Simulation summary

Task: estimate the PBEsol+DMFT at 600 K, paramagnetic result for CuMgO₂ in C2/m (double counting: following, bands: pbesol, kelvin: 600).
Answer: largest persistent on-site moment along one axis in the paramagnetic DMFT solution 0.88 Bohr magnetons and maximum instantaneous local moment along a single axis (DMFT) 0.95 Bohr magnetons